DFT results

AgBiSnS4 (space group Imma) by r²SCAN+rVV10 → volume of the conventional unit cell 678.7 Å³, number of formula units Z 4
Ta3Nb3As3Sb2P (space group C2) by PET-OMat-S (machine-learned potential) → volume of the conventional unit cell 449.6 Å³, number of atoms in the cell 24
Sc3IrAl3Si2 (space group P-62m) by r2SCAN meta-GGA → volume of the conventional unit cell 153.5 Å³, number of atoms in the cell 9
PtNiGe (space group I-4m2) by MACE-MPA-0 (machine-learned potential) (remark: doubtful: it relaxed to a cell whose proportions differ from the given one's by over 8%) → volume of the conventional unit cell (6 atoms) 91.83 Å³
Cs3Cu2Cl3IBr (space group I-4m2) by r2SCAN meta-GGA → volume of the conventional unit cell (20 atoms) 693.4 Å³
Re3Ir11Al16 (space group Cmmm) by r2SCAN meta-GGA → volume of the conventional unit cell (Z = 2) 814.2 Å³
BaNb2O6 (space group R3m) by r2SCAN meta-GGA → volume of the conventional unit cell (hexagonal axes) 389.3 Å³, number of formula units Z 3, volume per atom 14.42 Å³
SrWN3 (space group P1) by HSE06+D3 → volume of the conventional unit cell (10 atoms) 137.6 Å³
WC-type NbN (space group P-6m2) by PET-OMat-S (machine-learned potential) → volume of the conventional unit cell (Z = 1) 22.22 Å³
AlSiP (space group P3m1) by r2SCAN meta-GGA → volume of the conventional unit cell (6 atoms) 123.2 Å³
GeS2 (space group P42/nmc) by rev-vdW-DF2 → volume of the conventional unit cell 133.6 Å³, number of atoms in the cell 6
cubic spinel Zn2GeO4 (space group Fd-3m) by r2SCAN meta-GGA → volume of the conventional unit cell (Z = 8) 577.9 Å³
wurtz-stannite Cu2HgSiS4 by DFT (PBEsol) → volume of the conventional unit cell 301.1 Å³, number of formula units Z 2, volume per atom 18.82 Å³
wurtzite GaN by r2SCAN meta-GGA → volume of the conventional unit cell (Z = 2) 45.49 Å³
LuDyO4 (space group Cm) by r2SCAN meta-GGA → volume of the conventional unit cell (12 atoms) 151.4 Å³, volume per atom 12.61 Å³
Dy6Mn23Ge (space group Fm-3m) by DFT (PBE) → volume of the conventional unit cell 1865 Å³, number of atoms in the cell 120